Calculated properties

r²SCAN gives La₂Rh₄BiSb₃ [P-4m2, #115] a magnetic moment of 0.94 μB/formula unit.
r²SCAN gives YCuGeH [P-6m2, #187] a magnetic moment of 0.00 μB/formula unit.
LDA predicts that Co2PdFe [P21/m] (remark: another spin order may be lower) has a magnetic moment of 6.13 μB/formula unit.
r2SCAN+rVV10 gives CrGeTe₃ [R-3, #148] a magnetic moment of 3.0 μB/formula unit.
r²SCAN predicts that Ba8(O2)9 [Immm] has a magnetic moment of 0.00 μB/formula unit.
r2SCAN+rVV10 gives Li₂Cd₂S₃ [R-3m, #166] a magnetic moment of 0.00 μB/formula unit.
r²SCAN gives CoPt₂ [P-3m1, #164] a magnetic moment of 0.00 μB/formula unit.
HSE06 gives Co2Ag [I4/mcm] (remark: another spin order may be lower) a magnetic moment of 4.14 μB/formula unit.
vdW-DF-cx gives Ir₁₂CoNi₂ [I4/m, #87] (remark: another spin order may be lower) a magnetic moment of 2.16 μB/formula unit.
PBE gives VSnSe4 [P-3m1] (remark: another spin order may be lower) a magnetic moment of 1.12 μB/formula unit.
r²SCAN gives L12 Ni₃Pd [Pm-3m, #221] a magnetic moment of 2.7 μB/formula unit.
r²SCAN gives LaFe₃Ga₂ [P6/mmm, #191] a magnetic moment of 0.00 μB/formula unit.
PBEsol predicts that Mn₅Co₆Ge [Immm, #71] has a magnetic moment of 20.94 μB/formula unit.
HSEsol predicts that Ni5Ge [Cmme] (remark: other calculations of this phase find no net moment) has a magnetic moment of 2.86 μB/formula unit.
PBEsol predicts that MnCo [P4/mmm] has a magnetic moment of 0.00 μB/formula unit.
r²SCAN gives TiTa2Sn [Cmcm] a magnetic moment of 0.00 μB/formula unit.
r²SCAN predicts that TaNb₂N₃ [R32, #155] has a magnetic moment of 0.00 μB/formula unit.
r²SCAN gives Fe₂CoPt₂ [I4mm, #107] (remark: another spin order may be lower) a magnetic moment of 9.05 μB/formula unit.
r²SCAN predicts that Nb₄BeB₃ [Pmm2, #25] has a magnetic moment of 0.00 μB/formula unit.
r²SCAN gives SrRuO(O₂)₂ [P4/mcc, #124] a magnetic moment of 0.00 μB/formula unit.
r2SCAN+U+rVV10 gives Ag₆NiBr₁₂ [R-3, #148] a magnetic moment of 0.00 μB/formula unit.
r2SCAN+rVV10 gives K2SrCr2O8 [R-3m] a magnetic moment of 0.00 μB/formula unit.
vdW-DF-cx predicts that Sn₂MnTe₄ [R-3m, #166] (remark: other calculations of this phase find no net moment) has a magnetic moment of 3.69 μB/formula unit.
r²SCAN gives La₃S₄ [Cmmm, #65] a magnetic moment of 0.00 μB/formula unit.
r2SCAN+rVV10 predicts that Zn₂BeO₃ [Imm2, #44] has a magnetic moment of 0.00 μB/formula unit.
r²SCAN predicts that Nb₁₅C₈Sb [Cm, #8] has a magnetic moment of 0.00 μB/formula unit.
PBEsol gives FeCoO₄ [Imm2, #44] (remark: another spin order may be lower) a magnetic moment of 0.60 μB/formula unit.
r²SCAN predicts that CaMgMo₃O₈ [P6₃mc, #186] has a magnetic moment of 0.00 μB/formula unit.
r2SCAN+rVV10 gives CaY₂O₂ [I4/mmm, #139] a magnetic moment of 0.00 μB/formula unit.
r²SCAN predicts that LiEu₃(SO₄)₄ [Pm, #6] has a magnetic moment of 6.67 μB/formula unit.
r²SCAN predicts that TiWFe₂Os₂Al₂ [I-42d, #122] has a magnetic moment of 0.00 μB/formula unit.
WC predicts that Fe₂PtB₂ [P4/mbm, #127] (remark: another spin order may be lower) has a magnetic moment of 4.15 μB/formula unit.